Computed values

Mg2In2O5 (P63/mmc) by SCAN => electron effective mass m* 0.27 mₑ